Calculated properties

| Crystal | Symmetry | Theory | Result |
|---|---|---|---|
| SiS2 | P6222 | SevenNet-l3i5 (machine-learned potential) | cell volume 248.4 Å³; number of formula units Z 3 |
| CoMoI5 | Ama2 | r2SCAN+U+rVV10 | unit-cell volume (Z = 4) 1102 Å³; volume per atom 39.35 Å³ |
| Hf3Cr3AsP2 | P-62m | HSE03 | unit cell volume (9 atoms) 130.6 Å³; volume per atom 14.51 Å³ |
| Ba2Nb5O8 | P4/mmm | r2SCAN meta-GGA | unit-cell volume 211.2 Å³; number of formula units Z 1; volume per atom 14.08 Å³ |